Calculated properties

trigonal ReSSe [P3m1, #156] by PBE+D3(BJ) → cell volume 214.4 Å³, number of atoms in the cell 12
orthorhombic InGa3As3Sb [Amm2, #38] by SevenNet-0 (machine-learned potential) → cell volume (16 atoms) 427.7 Å³, volume per atom 26.73 Å³
trigonal Ta-W-V compound Ta2W3V4 [P-3m1, #164] by BEEF-vdW → cell volume 138.5 Å³, number of formula units Z 1, volume per atom 15.39 Å³
delafossite YCuO2 [R-3m, #166] by DFT (PBE) → cell volume (hexagonal axes) 187.4 Å³, number of formula units Z 3
orthorhombic HfTiSi2 (hafnium titanium silicide) [Cmmm, #65] by MACE-MPA-0 (machine-learned potential) → cell volume (8 atoms) 129.2 Å³
tetragonal Ag2CdGeTe4 [I-42m, #121] by MACE-MPA-0 (machine-learned potential) → cell volume (Z = 2) 536.5 Å³
rhombohedral Cr3FeO6 (chromium iron oxide) [R3, #146] by DFT (PBE) → cell volume (hexagonal axes) 295.8 Å³, number of formula units Z 3
orthorhombic SnPbGe2 (tin lead germanide) [Pmc21, #26] by PET-OMAD-S (machine-learned potential) → cell volume 240.9 Å³, number of formula units Z 2